First-principles data

* SrFI/GaS van der Waals heterostructure: r²SCAN+rVV10 with HSE06 band edges conduction band offset E_c(SrFI) − E_c(GaS) 1.74 eV
* YOBr/CdPSe3 van der Waals heterostructure: r²SCAN+rVV10 with HSE06 band edges conduction band offset E_c(YOBr) − E_c(CdPSe3) 1.71 eV
* WTeSe/MoxW1−xS2 (x = 0.5) van der Waals heterostructure: r²SCAN+rVV10 with HSE06 band edges conduction band offset E_c(WTeSe) − E_c(Mo0.5W0.5S2) 0.107 eV
* GaS/SnSe van der Waals heterostructure: r²SCAN+rVV10 with HSE06 band edges conduction band offset E_c(GaS) − E_c(SnSe) -0.335 eV
* MoTe2/In2Se3-up van der Waals heterostructure: r²SCAN+rVV10 with HSE06 band edges (remark: unreliable, as it has next to no gap) conduction band offset E_c(MoTe2) − E_c(In2Se3-up) 1.15 eV
* SnS2/GaSe van der Waals heterostructure: r²SCAN+rVV10 with HSE06 band edges conduction band offset E_c(SnS2) − E_c(GaSe) -1.55 eV
* MoO3/PbI2 van der Waals heterostructure: r²SCAN+rVV10 with HSE06 band edges (remark: unreliable, as it has next to no gap) conduction band offset E_c(MoO3) − E_c(PbI2) -1.87 eV